InCo₄BaO₇ (space group P1, #1)
functional: r²SCAN+U
elastic stiffness constant C45: 4.1 GPa
elastic stiffness constant C46: -0.2 GPa
elastic stiffness constant C56: -0.1 GPa

Pt2NiGa (space group I4/mmm)
functional: r2SCAN
elastic stiffness constant C11: 295 GPa
elastic stiffness constant C12: 185 GPa
elastic stiffness constant C13: 181 GPa
elastic stiffness constant C33: 273 GPa
elastic stiffness constant C44: 91.7 GPa
elastic stiffness constant C66: 112 GPa

ScBa₃B₉O₁₈ (space group P6₃/m, #176)
functional: r2SCAN
elastic stiffness constant C11: 171 GPa
elastic stiffness constant C12: 51.5 GPa
elastic stiffness constant C13: 28.8 GPa
elastic stiffness constant C33: 64.6 GPa
elastic stiffness constant C44: 19.7 GPa

AuBS2 (space group C2/c)
functional: r²SCAN+rVV10
elastic stiffness constant C11: 191 GPa
elastic stiffness constant C12: 24.3 GPa
elastic stiffness constant C13: 50.5 GPa
elastic stiffness constant C22: 21.8 GPa
elastic stiffness constant C23: 6.5 GPa
elastic stiffness constant C33: 103 GPa

Zn₂Fe(PO₄)₂·4H₂O (space group P2₁/c, #14)
functional: r²SCAN+U
elastic stiffness constant C11: 88.5 GPa
elastic stiffness constant C12: 37.0 GPa
elastic stiffness constant C13: 36.8 GPa
elastic stiffness constant C22: 101 GPa
elastic stiffness constant C23: 42.3 GPa
elastic stiffness constant C33: 94.3 GPa

C40H24F4N2O8Rh2 (space group P-1)
functional: r²SCAN+rVV10
elastic stiffness constant C44: 3.6 GPa
elastic stiffness constant C55: 4.5 GPa
elastic stiffness constant C66: 2.9 GPa
elastic stiffness constant C14: -1.6 GPa
elastic stiffness constant C15: 0.6 GPa
elastic stiffness constant C16: -2.1 GPa

SrHfAs2 (space group R-3m)
functional: r2SCAN
elastic stiffness constant C11: 138 GPa
elastic stiffness constant C12: 35.2 GPa
elastic stiffness constant C13: 47.0 GPa
elastic stiffness constant C33: 135 GPa
elastic stiffness constant C44: 62.4 GPa
elastic stiffness constant C14: 20.8 GPa

C₆H₈N₁₂Zn (space group P1̄, #2)
functional: r²SCAN+rVV10
elastic stiffness constant C45: 1.6 GPa
elastic stiffness constant C46: -0.3 GPa
elastic stiffness constant C56: 0.1 GPa